Calculated properties

Q: What does r2SCAN meta-GGA give for Sr4MgO5 [I4/mmm]?
A: The cell volume V (20 atoms) is 318.5 Å³.

Task: estimate the GGA-PBEsol result for TiTaNb [P3m1].
Answer: unit-cell volume (Z = 1) 51.63 Å³ and volume per atom 17.21 Å³

Task: estimate the GGA-PBEsol result for Heusler NbNi2Sn.
Answer: cell volume 229.1 Å³ and number of atoms in the cell 16

Task: estimate the HSE06 hybrid DFT result for Ta2CoNiSi2 [R-3m].
Answer: volume of the unit cell (hexagonal axes) 272.7 Å³, number of formula units Z 3 and volume per atom 15.15 Å³

Q: What does PBEsol+D3(BJ) give for CsAsTe2 [R3m]?
A: The unit cell volume (hexagonal axes, 12 atoms) is 399.2 Å³.

Task: estimate the HSE06 hybrid DFT result for Cu8Al [I4/mmm].
Answer: volume of the conventional unit cell 219.8 Å³, number of formula units Z 2 and volume per atom 12.21 Å³

Task: estimate the r2SCAN+U result for NaCaFe2Si4O12 [P1].
Answer: unit cell volume 220.2 Å³ and number of formula units Z 1

Task: estimate the r2SCAN meta-GGA result for Sc2IrAgAl4 [Amm2].
Answer: cell volume V (Z = 2) 280.4 Å³

Task: estimate the vdW-DF3-opt1 result for Li2TeCl6 [P-31c].
Answer: unit cell volume 406.8 Å³ and number of formula units Z 2

Task: estimate the PET-MAD-S 1.6 (machine-learned potential) result for ordered Mg0.25Cd0.75S [I-42m].
Answer: unit cell volume (16 atoms) 394.2 Å³

Task: estimate the r2SCAN meta-GGA result for HfTi2O6 [Pbcn].
Answer: cell volume V (Z = 4) 377.3 Å³

Task: estimate the PET-OMat-S+D3(BJ) (machine-learned potential) result for Cd2Zn2Se3S [Fmm2].
Answer: conventional cell volume 788.9 Å³ and number of formula units Z 4

Q: What does r2SCAN+rVV10 give for Rb2Na3TlSe4 [P42/mcm]?
A: The unit cell volume is 612.0 Å³, the number of formula units Z is 2 and the volume per atom is 30.60 Å³.

Q: What does SevenNet-0 (machine-learned potential) give for BaPtSn2Si [I4mm]?
A: The conventional cell volume is 248.7 Å³ and the number of atoms in the cell is 10.

Task: estimate the GGA-PBEsol result for Zr5Sb3O [P63/mcm].
Answer: unit cell volume (18 atoms) 342.7 Å³

Q: What does r2SCAN meta-GGA give for Mg8N4H3F [R-3m]?
A: The volume of the unit cell (hexagonal axes) is 529.5 Å³ and the number of atoms in the cell is 48.

Q: What does r2SCAN+U give for ZrVO4 [P2/c]?
A: The unit cell volume (Z = 2) is 124.9 Å³.

Task: estimate the PET-OMat-S (machine-learned potential) result for Pt2GeSi [Pmc21].
Answer: cell volume 128.7 Å³, number of formula units Z 2 and volume per atom 16.09 Å³

Q: What does r2SCAN+U give for MnO [Iba2]?
A: The unit cell volume (32 atoms) is 445.4 Å³ and the volume per atom is 13.92 Å³.

Q: What does GGA-PBEsol give for Si3Ge [P-4m2]?
A: The conventional cell volume (4 atoms) is 83.06 Å³ and the volume per atom is 20.77 Å³.

Q: What does HSE12s give for Ag3In2 [C2/m]?
A: The cell volume (10 atoms) is 211.1 Å³ and the volume per atom is 21.11 Å³.

Task: estimate the r2SCAN meta-GGA result for Mn2ZnC [P4/nmm].
Answer: cell volume 92.80 Å³ and number of formula units Z 2

Q: What does PET-OMat-S (machine-learned potential) give for Hf2GaC [R-3m]?
A: The unit cell volume (hexagonal axes, 12 atoms) is 196.9 Å³.

Q: What does r2SCAN+rVV10 give for BaSb2O4 [Pbcn]?
A: The unit cell volume is 488.0 Å³, the number of formula units Z is 4 and the volume per atom is 17.43 Å³.

Task: estimate the r2SCAN+rVV10 result for SrAl2Si2O8 [C2/c].
Answer: unit cell volume (104 atoms) 1394 Å³

Q: What does r2SCAN meta-GGA give for Ba4Mg4Pb3Ge [I4mm]?
A: The unit cell volume (Z = 2) is 789.1 Å³.

Q: What does GGA-PBEsol give for TlZrS2 [R-3m]?
A: The unit cell volume (hexagonal axes, Z = 3) is 270.8 Å³ and the volume per atom is 22.57 Å³.

Q: What does HSE06+D3(BJ) give for TaNbCSe2 [P3m1]?
A: The cell volume is 80.39 Å³ and the number of atoms in the cell is 5.

Task: estimate the DFT-LDA result for Sn5Ge7 [P3].
Answer: cell volume 315.2 Å³ and number of formula units Z 1

Q: What does r2SCAN meta-GGA give for FrV3O6(TeO3)2 [P63]?
A: The cell volume is 526.7 Å³, the number of formula units Z is 2 and the volume per atom is 14.63 Å³.

Task: estimate the rev-vdW-DF2 result for Ag3HF2 [P-3m1].
Answer: unit cell volume (Z = 1) 78.87 Å³

Task: estimate the rev-vdW-DF2 result for SrRu2SiAs [I4mm].
Answer: volume of the unit cell 187.6 Å³ and number of atoms in the cell 10